DFT results

BaMg4Ag [Pmma] | r²SCAN | volume: 27.8 Å³/atom
C4F12P2 [P-1], at p = 1 GPa | PET-MAD-S 1.6+D3(BJ) (machine-learned potential) | volume: 12.3 Å³/atom
La2SeSF2 [Imm2] | LDA | volume: 19.6 Å³/atom
Sr5(AsO4)3F apatite (10-11), terminated by half a layer of O, with Sr, O, half a layer of O and SrAsO beneath, from the bulk band edges | HSE06 | valence band maximum below the vacuum level: 7.10 eV
trizinc tellurate [R3] | r²SCAN | frequency of the most intense Raman mode: 697 cm^-1 | area percentage of the strongest Raman peak: 81 | scattering efficiency of the strongest Raman line: 830 ×10⁻⁹ per cm per sr | total Raman scattering efficiency: 1000 ×10⁻⁹ per cm per sr | average ion-clamped dielectric constant: 4.24
Mg8S3O2SeTe2 [Pmm2] | SevenNet-l3i5 (machine-learned potential) (remark: doubtful: it relaxed to a cell whose proportions differ from the given one's by over 8%) | volume: 22.5 Å³/atom
potassium sodium silver phosphide KNa3Ag2P2 [Pm] | r²SCAN | E_f: -0.41 eV per atom
CsK(SH)2 [Pm] | r²SCAN | bandgap (r2SCAN, SOC not included): 3.63 eV
MgMn4SeTe4 [R3m] | PBEsol | volume: 29.6 Å³/atom
intermetallic BaMg5Cu2 [Immm] | r²SCAN | 5d-projected local density of states at the Fermi level per eV per barium atom: 1.58 | 3d-projected local density of states at the Fermi level per eV per copper atom: 0.057
HoGaO3 [Pnma], at 600 K | r²SCAN | single-grain lattice thermal conductivity κl (a axis, 100 nm grain): 2.8 W m⁻¹ K⁻¹ | lattice contribution to the thermal conductivity along b within one grain of size 100 nm: 3.0 W m⁻¹ K⁻¹ | intragrain lattice thermal conductivity along c for a grain size of 100 nm: 2.8 W m⁻¹ K⁻¹
intermetallic Y4IrAg [F-43m] | r²SCAN | volume: 25.7 Å³/atom